DFT results

## TaNb2Au6 (R-3m)
HSE06 hybrid DFT results
unit cell volume (hexagonal axes): 461.2 Å³
number of formula units Z: 3
volume per atom: 17.08 Å³

## double perovskite Y2CoMnO6
HSE06 hybrid DFT results
unit-cell volume (Z = 2): 217.6 Å³

## Ca2Au2Pb (P4/mbm)
r2SCAN meta-GGA results
volume of the unit cell: 249.0 Å³
number of formula units Z: 2
volume per atom: 24.90 Å³

## orthorhombic Ba2LaCu3O7
PET-OMAD-S (machine-learned potential) results
volume of the unit cell (Z = 1): 176.3 Å³
volume per atom: 13.56 Å³

## Co2CuAl4 (R-3m)
DFT-LDA results
volume of the conventional unit cell (hexagonal axes, Z = 3): 263.7 Å³

## PtRhCu2 (R3m)
DFT (PBEsol) results
unit-cell volume (hexagonal axes, Z = 3): 156.0 Å³

## Y5PtZn4 (P4/mmm)
PET-OMAD-S (machine-learned potential) results
unit cell volume (10 atoms): 215.4 Å³
volume per atom: 21.54 Å³

## Ta3NbAsP3 (Cm)
PET-OMat-S (machine-learned potential) results
cell volume (16 atoms): 262.2 Å³
volume per atom: 16.38 Å³

## CdZn4SeTe4 (Imm2)
SevenNet-l3i5 (machine-learned potential) results
conventional cell volume: 591.5 Å³
number of formula units Z: 2

## PS (Pbcn)
r2SCAN+D4 results
conventional cell volume (Z = 32): 1392 Å³

## AgGa (Pnma)
r2SCAN meta-GGA results
cell volume V: 139.6 Å³
number of formula units Z: 4
volume per atom: 17.45 Å³

## FeCo3Ni3 (I4mm)
DFT (PBEsol) results
cell volume V: 147.0 Å³
number of atoms in the cell: 14

## SiSe2 (P2_1/c)
HSE06+D3 results
unit-cell volume: 299.9 Å³
number of formula units Z: 4
volume per atom: 24.99 Å³

## Ir5Ni (P4/mmm)
HSE06 hybrid DFT results
conventional cell volume (Z = 1): 80.51 Å³

## Rb2ZnTiO4 (P21)
r2SCAN meta-GGA results
unit-cell volume (Z = 2): 273.8 Å³

## Al3InN4 (Pm-3m)
r2SCAN meta-GGA results
volume of the conventional unit cell: 76.71 Å³
number of formula units Z: 1
volume per atom: 9.588 Å³

## LiMoO3 (R3c)
r2SCAN meta-GGA results
volume of the conventional unit cell (hexagonal axes): 307.2 Å³
number of atoms in the cell: 30

## Sc2CF2 (P-3m1)
r2SCAN meta-GGA results
unit cell volume (5 atoms): 62.80 Å³

## kesterite Cu2ZnSnS4
revPBE results
unit-cell volume (Z = 2): 336.4 Å³
volume per atom: 21.02 Å³

## GaAlN2 (I4_1/amd)
DFT (PBE) results
volume of the conventional unit cell: 145.7 Å³
number of atoms in the cell: 16

## CuCd2 (Fm-3m)
HSE06 hybrid DFT results
unit cell volume (12 atoms): 249.1 Å³
volume per atom: 20.76 Å³

## VNi (P4/mmm)
HSE06 hybrid DFT results
volume of the conventional unit cell (Z = 1): 22.94 Å³

## AgInGa11 (C2/m)
r2SCAN meta-GGA results
unit cell volume: 506.5 Å³
number of formula units Z: 2

## ScInN2 (R-3m)
r2SCAN+rVV10 results
unit cell volume (hexagonal axes): 144.0 Å³
number of atoms in the cell: 12

## ScCr2Ge2 (I4/mmm)
HSE06 hybrid DFT results
cell volume V: 173.7 Å³
number of atoms in the cell: 10

## BaAu2GaSi (P4/nmm)
DFT (PBEsol) results
unit cell volume (10 atoms): 212.6 Å³

## PH2F3 (Cmcm)
optB88-vdW results
conventional cell volume (24 atoms): 262.1 Å³

## BiSb (R3m)
PET-OMAD-S (machine-learned potential) results
volume of the conventional unit cell (hexagonal axes): 193.6 Å³
number of atoms in the cell: 6

## GdAg2 (I4/mmm)
HSE06+D3 results
volume of the conventional unit cell (6 atoms): 124.1 Å³
volume per atom: 20.68 Å³

## Ni9O10 (C2/m)
r2SCAN+U results
cell volume: 359.5 Å³
number of atoms in the cell: 38

## HfTi2Nb4Mo (R-3m)
r2SCAN meta-GGA results
unit cell volume (hexagonal axes): 427.9 Å³
number of atoms in the cell: 24
volume per atom: 17.83 Å³

## SrAgSb (P2_1/m)
r2SCAN+rVV10 results
unit cell volume: 483.7 Å³
number of formula units Z: 6